DFT results

Rb3SmV2O8 (P-3m1); r2SCAN meta-GGA; n-type DOS effective mass: 2.4 mₑ; NC (300 K): 9.4e+19 per cm³; energy separation to the next conduction band: 0.00 eV; hole effective mass: 4.3 mₑ; hole DOS effective mass: 12 mₑ; hole effective density of states (Nv) at 300 K: 1e+21 per cm³
actinium copper iridium oxide (AcCuIrO5) (P-1, No. 2); r2SCAN meta-GGA; n-type DOS effective mass: 6.8 mₑ; NC (300 K): 4.5e+20 per cm³; gap to the next-higher conduction band in the same spin channel: 0.00 eV; hole effective mass: 2.4 mₑ; hole DOS effective mass: 4.7 mₑ; hole effective density of states (Nv) at 300 K: 2.6e+20 per cm³
HgGa2Se3S (P1, No. 1); r2SCAN+rVV10; n-type DOS effective mass: 0.16 mₑ; NC (300 K): 1.7e+18 per cm³; energy separation to the next conduction band: 1.58 eV; hole effective mass: 0.76 mₑ; hole DOS effective mass: 1.0 mₑ; hole effective density of states (Nv) at 300 K: 2.6e+19 per cm³
PaOSeCl (R3m, No. 160); r2SCAN+rVV10; n-type DOS effective mass: 25 mₑ; NC (300 K): 3.1e+21 per cm³; energy separation to the next conduction band: 0.12 eV; hole effective mass: 2.1 mₑ; hole DOS effective mass: 3.7 mₑ; hole effective density of states (Nv) at 300 K: 1.8e+20 per cm³
Ga2SiTe (I-42d, No. 122); r2SCAN+rVV10; n-type DOS effective mass: 0.90 mₑ; NC (300 K): 2.1e+19 per cm³; energy separation to the next conduction band: 0.00 eV; hole effective mass: 0.32 mₑ; hole DOS effective mass: 0.83 mₑ; hole effective density of states (Nv) at 300 K: 1.9e+19 per cm³
AuPSe4 (P-1, No. 2); r2SCAN+rVV10; n-type DOS effective mass: 1.7 mₑ; NC (300 K): 5.5e+19 per cm³; energy separation to the next conduction band: 0.07 eV; hole effective mass: 1.6 mₑ; hole DOS effective mass: 1.8 mₑ; hole effective density of states (Nv) at 300 K: 6.3e+19 per cm³
cadmium selenide (P4_2/mnm, No. 136); r2SCAN+rVV10; n-type DOS effective mass: 0.11 mₑ; NC (300 K): 9.5e+17 per cm³; energy separation to the next conduction band: 1.74 eV; hole effective mass: 1.3 mₑ; hole DOS effective mass: 2.1 mₑ; hole effective density of states (Nv) at 300 K: 7.5e+19 per cm³; vs observed: CdSe (P63mc): hole mass = 0.6 m_e (density-of-states)
CsErHgS3 (Cmcm); r2SCAN+rVV10; n-type DOS effective mass: 0.39 mₑ; NC (300 K): 6e+18 per cm³; energy separation to the next conduction band: 0.70 eV; hole effective mass: 0.96 mₑ; hole DOS effective mass: 1.6 mₑ; hole effective density of states (Nv) at 300 K: 4.9e+19 per cm³
rubidium lead terbium bromide (RbPbTbBr6) (P-31c, No. 163); r2SCAN+rVV10; n-type DOS effective mass: 9.2 mₑ; NC (300 K): 7e+20 per cm³; energy separation to the next conduction band: 0.00 eV; hole effective mass: 9.4 mₑ; hole DOS effective mass: 14 mₑ; hole effective density of states (Nv) at 300 K: 1.4e+21 per cm³
cesium actinium vanadium oxide (Cs3AcV2O8) (P-3m1, No. 164); r2SCAN meta-GGA; n-type DOS effective mass: 2.3 mₑ; NC (300 K): 8.7e+19 per cm³; energy separation to the next conduction band: 0.00 eV; hole effective mass: 8.8 mₑ; hole DOS effective mass: 21 mₑ; hole effective density of states (Nv) at 300 K: 2.4e+21 per cm³
C22H40N2O4 (P-1, No. 2); r2SCAN+rVV10; n-type DOS effective mass: 8.7 mₑ; NC (300 K): 6.5e+20 per cm³; energy separation to the next conduction band: 0.98 eV; hole effective mass: 32 mₑ; hole DOS effective mass: 16 mₑ; hole effective density of states (Nv) at 300 K: 1.6e+21 per cm³
CaScPuO6 (P-31c); r2SCAN meta-GGA; n-type DOS effective mass: 13 mₑ; NC (300 K): 1.1e+21 per cm³; gap to the next-higher conduction band in the same spin channel: 0.00 eV; absolute energy difference between the majority- and minority-spin conduction band edges: 0.15 eV; hole effective mass: 3.9 mₑ; hole DOS effective mass: 2.6 mₑ
LiNbO3-type zinc metastannate (R3c, No. 161); r2SCAN meta-GGA; n-type DOS effective mass: 0.23 mₑ; NC (300 K): 2.7e+18 per cm³; energy separation to the next conduction band: 4.43 eV; hole effective mass: 3.4 mₑ; hole DOS effective mass: 7.3 mₑ; hole effective density of states (Nv) at 300 K: 5e+20 per cm³
potassium strontium scandium chloride (KSr2ScCl8) (P2/m, No. 10); r2SCAN+rVV10; n-type DOS effective mass: 19 mₑ; NC (300 K): 2e+21 per cm³; energy separation to the next conduction band: 0.00 eV; hole effective mass: 6.9 mₑ; hole DOS effective mass: 9.0 mₑ; hole effective density of states (Nv) at 300 K: 6.7e+20 per cm³
PdTe2O5 (C2/c, No. 15); r2SCAN+rVV10; n-type DOS effective mass: 6.8 mₑ; NC (300 K): 4.4e+20 per cm³; energy separation to the next conduction band: 0.57 eV; hole effective mass: 3.8 mₑ; hole DOS effective mass: 6.7 mₑ; hole effective density of states (Nv) at 300 K: 4.4e+20 per cm³
sodium strontium aluminum fluoride (NaSrAlF6) (Pna2_1, No. 33); r2SCAN meta-GGA; n-type DOS effective mass: 0.55 mₑ; NC (300 K): 1e+19 per cm³; energy separation to the next conduction band: 0.31 eV; hole effective mass: 21 mₑ; hole DOS effective mass: 14 mₑ; hole effective density of states (Nv) at 300 K: 1.3e+21 per cm³